Computed values

| crystal | space group | functional | result |
|---|---|---|---|
| rhombohedral Mg₃Cu₈Ge | R3m | r2SCAN meta-GGA | field gradient Vzz (Ge) -0.67 ×10²¹ V/m²; field gradient's asymmetry (Ge) 0.00; quadrupole coupling size (Ge) 3.20 MHz; highest NQR line (Ge) 0.533 MHz |
| tetragonal K₂LiBe₂F₇ | P-42₁m | r2SCAN meta-GGA | field gradient Vzz (K) 1.19 ×10²¹ V/m²; field gradient's asymmetry (K) 0.38; quadrupole coupling size (K) 1.73 MHz; highest NQR line (K) 0.885 MHz; field gradient Vzz (Li) 0.15 ×10²¹ V/m²; field gradient's asymmetry (Li) 0.00 |
| CaScCu2Si2 | P-3m1 | r2SCAN meta-GGA | field gradient Vzz (Ca) -1.25 ×10²¹ V/m²; field gradient's asymmetry (Ca) 0.00; quadrupole coupling size (Ca) 1.24 MHz; highest NQR line (Ca) 0.265 MHz; field gradient Vzz (Sc) 1.27 ×10²¹ V/m²; field gradient's asymmetry (Sc) 0.00 |
| Hf5ZrZn6 | Immm | r2SCAN meta-GGA | field gradient Vzz (Zr) 0.27 ×10²¹ V/m²; field gradient's asymmetry (Zr) 0.09; quadrupole coupling size (Zr) 1.14 MHz; highest NQR line (Zr) 0.340 MHz |
| Ba3Zn2Ga9 | Immm | r2SCAN meta-GGA | field gradient Vzz (Zn) 2.26 ×10²¹ V/m²; field gradient's asymmetry (Zn) 0.89; quadrupole coupling size (Zn) 6.67 MHz; highest NQR line (Zn) 1.80 MHz |
| tetragonal Zr₄NbGa₃ | I4/mcm | r2SCAN meta-GGA | field gradient Vzz (Zr) 2.94 ×10²¹ V/m²; field gradient's asymmetry (Zr) 0.91; quadrupole coupling size (Zr) 12.5 MHz; highest NQR line (Zr) 3.36 MHz; field gradient Vzz (Nb) 9.25 ×10²¹ V/m²; field gradient's asymmetry (Nb) 0.00 |
| rhombohedral NaMgIn(SO₄)₃ | R3c | r2SCAN meta-GGA | field gradient Vzz (S) -1.86 ×10²¹ V/m²; field gradient's asymmetry (S) 0.47; quadrupole coupling size (S) 3.12 MHz; highest NQR line (S) 1.61 MHz |
| monoclinic C₄H₁₀N₂S | P2₁/c | r2SCAN+rVV10 | field gradient Vzz (S) 21.6 ×10²¹ V/m²; field gradient's asymmetry (S) 0.61; quadrupole coupling size (S) 36.3 MHz; highest NQR line (S) 19.2 MHz |
| monoclinic Pd₆Pt₃Zn | P2₁/m | r2SCAN meta-GGA | field gradient Vzz (Zn) -1.27 ×10²¹ V/m²; field gradient's asymmetry (Zn) 0.62; quadrupole coupling size (Zn) 3.75 MHz; highest NQR line (Zn) 1.06 MHz |
| tetragonal HgGaAlS₄ | I-4 | r2SCAN meta-GGA | field gradient Vzz (Ga) 0.94 ×10²¹ V/m²; field gradient's asymmetry (Ga) 0.00; quadrupole coupling size (Ga) 3.87 MHz; highest NQR line (Ga) 1.93 MHz; field gradient Vzz (Al) -0.43 ×10²¹ V/m²; field gradient's asymmetry (Al) 0.00 |
| hexagonal Ti₅Ru | P6₃/mmc | r2SCAN meta-GGA | field gradient Vzz (Ru) 13.8 ×10²¹ V/m²; field gradient's asymmetry (Ru) 0.00; quadrupole coupling size (Ru) 153 MHz; highest NQR line (Ru) 45.9 MHz |
| monoclinic La₄FeAg | C2/c | r2SCAN meta-GGA | field gradient Vzz (Fe) 1.63 ×10²¹ V/m²; field gradient's asymmetry (Fe) 0.62; field gradient Vzz (Ag) -4.57 ×10²¹ V/m²; field gradient's asymmetry (Ag) 0.28 |
| Tl3InBr4 | I4/mmm | r2SCAN+rVV10 | field gradient Vzz (In) 0.052 ×10²¹ V/m²; field gradient's asymmetry (In) 0.00; quadrupole coupling size (In) 0.974 MHz; highest NQR line (In) 0.162 MHz |
| orthorhombic Ta₃Si | Pnma | r2SCAN meta-GGA | field gradient Vzz (Si) 1.09 ×10²¹ V/m²; field gradient's asymmetry (Si) 0.52 |
| orthorhombic Ag₂Bi₂SeS₃ | Imm2 | r2SCAN meta-GGA | field gradient Vzz (Se) 13.9 ×10²¹ V/m²; field gradient's asymmetry (Se) 0.19 |
| La2GaSb4 | P-4m2 | r2SCAN+rVV10 | field gradient Vzz (La) -4.81 ×10²¹ V/m²; field gradient's asymmetry (La) 0.41; quadrupole coupling size (La) 24.0 MHz; highest NQR line (La) 5.04 MHz; field gradient Vzz (Ga) -0.52 ×10²¹ V/m²; field gradient's asymmetry (Ga) 0.00 |